DFT results

SrCuF<sub>4</sub> (space group I4/mcm), (112) surface, F-terminated, with 2 F, F and Sr<sub>2</sub>Cu<sub>2</sub> beneath, from the bulk band edges / r2SCAN / E<sub>vac</sub> − E<sub>CBM</sub>: 4.74 eV
Ca<sub>3</sub>NiMnO<sub>6</sub> (space group R-3c), (02-21) surface, O-terminated, with CaNiO (out of CaNiO<sub>2</sub>) and O beneath, from the bulk band edges / HSE06 / E<sub>vac</sub> − E<sub>CBM</sub>: 2.16 eV
InTe (space group P6<sub>3</sub>/mmc), (0001) surface, Te-terminated, with In beneath, from the bulk band edges / HSE06 / E<sub>vac</sub> − E<sub>CBM</sub>: 4.03 eV
SnGe<sub>2</sub> (space group Imma), (001) surface, 12.0-Å-thick slab passivated with hydrogen / optB88-vdW / E<sub>vac</sub> − E<sub>CBM</sub>: 4.43 eV
YSc3(BO3)4 (space group R32), (11-23) surface, ending in half a plane of O over half a plane of Sc, B, 2 O, 2 O (out of 3 O), half a plane of B, Sc, 2 O, 2 O and B, from the bulk band edges / r2SCAN / E<sub>vac</sub> − E<sub>CBM</sub>: 1.93 eV
ordered SrSe<sub>0.5</sub>S<sub>0.5</sub> (space group P4/mmm), (001) surface, SrSe-terminated, with SrS beneath, from the bulk band edges / r2SCAN+rVV10 / E<sub>vac</sub> − E<sub>CBM</sub>: 2.43 eV
La<sub>3</sub>Y<sub>13</sub>O<sub>24</sub> (space group C2), (21-1) surface, terminated by 2 O, with O beneath, from the bulk band edges / HSE06 / E<sub>vac</sub> − E<sub>CBM</sub>: 1.26 eV
BaCaGeS₄ (space group P2₁/m, #11), (0 1 0) surface plane, terminated by half a layer of S over BaCaGeS₂ and 2 S, from the bulk band edges / r2SCAN+rVV10 / E<sub>vac</sub> − E<sub>CBM</sub>: 3.30 eV
C<sub>20</sub>H<sub>24</sub>N<sub>2</sub>O<sub>14</sub>Rb<sub>2</sub> (space group P-1), (001) surface, H-terminated, with HO<sub>2</sub> beneath, from the bulk band edges / HSE06 / E<sub>vac</sub> − E<sub>CBM</sub>: 3.73 eV
PbAl2ZrO6 (space group P-3m1), (11-20) surface, 6.9 Å film / HSE06 / E<sub>vac</sub> − E<sub>CBM</sub>: 2.43 eV
Sr<sub>2</sub>MgBi<sub>2</sub> (space group Cmc2<sub>1</sub>), (110) surface, d<sub>slab</sub> = 18.8 Å / optPBE-vdW / E<sub>vac</sub> − E<sub>CBM</sub>: 2.87 eV
BeZnS2 (space group Pmn21), (110) surface, 9.7 Å film / SCAN / E<sub>vac</sub> − E<sub>CBM</sub>: 3.50 eV
C<sub>10</sub>H<sub>14</sub>N<sub>2</sub>O<sub>8</sub>P<sub>2</sub>Zn<sub>2</sub> (space group P2<sub>1</sub>/c), (10-1) surface, H-terminated, with O (out of HO<sub>2</sub>), 2 H, half a layer of H and HO<sub>2</sub> beneath, from the bulk band edges / r2SCAN+rVV10 / E<sub>vac</sub> − E<sub>CBM</sub>: 3.42 eV
SrVF<sub>5</sub> (space group P2<sub>1</sub>/c), (001) surface, F-terminated, with F and F beneath, from the bulk band edges / r2SCAN+U / E<sub>vac</sub> − E<sub>CBM</sub>: 4.15 eV
Ba₂ZnB₆O₁₂ (space group P1̄, #2), (1̄ 1 3) surface plane, terminated by O over O and O, from the bulk band edges / HSE06 / E<sub>vac</sub> − E<sub>CBM</sub>: 1.51 eV
MgSnAsP (space group Cc), (110) surface, ending in half a plane of As over Mg, from the bulk band edges / r2SCAN+rVV10 / E<sub>vac</sub> − E<sub>CBM</sub>: 3.59 eV
Ca<sub>4</sub>BiPO (space group I4mm), (110) surface, terminated by half a layer of Ca, with Ca<sub>2</sub>BiPO beneath, from the bulk band edges / r2SCAN / E<sub>vac</sub> − E<sub>CBM</sub>: 1.18 eV
Na<sub>3</sub>As (space group P6<sub>3</sub>/mmc), (10-11) surface, Na-terminated, with 2 Na beneath, from the bulk band edges / r2SCAN / E<sub>vac</sub> − E<sub>CBM</sub>: 2.04 eV
BeHg<sub>5</sub>Te<sub>6</sub> (space group Cm), (010) surface, d<sub>slab</sub> = 6.7 Å / SCAN+rVV10 / E<sub>vac</sub> − E<sub>CBM</sub>: 4.09 eV
Li<sub>2</sub>AcBS<sub>4</sub> (space group I-42m), (100) surface, d<sub>slab</sub> = 6.3 Å / r2SCAN+D3(BJ)-ATM / E<sub>vac</sub> − E<sub>CBM</sub>: 3.86 eV
Cs<sub>2</sub>CaCdI<sub>6</sub> (space group P-3m1), (10-10) surface, d<sub>slab</sub> = 14.3 Å / r2SCAN / E<sub>vac</sub> − E<sub>CBM</sub>: 2.79 eV
CaMgP<sub>2</sub>O<sub>7</sub> (space group P-1), (100) surface, O-terminated, with O beneath, from the bulk band edges / HSE06 / E<sub>vac</sub> − E<sub>CBM</sub>: 2.11 eV
Cu<sub>2</sub>ZnSiSe<sub>2</sub>S<sub>2</sub> (space group Fmm2), (111) surface, terminated by half a layer of Zn, with Se beneath, from the bulk band edges / r2SCAN / E<sub>vac</sub> − E<sub>CBM</sub>: 3.50 eV
C7H7NO5U (space group P-1), (01-1) surface, ending in H (out of CH) over H, C, half a plane of C, H, C, O, C (out of CH) and HN, from the bulk band edges / HSE06 / E<sub>vac</sub> − E<sub>CBM</sub>: 2.93 eV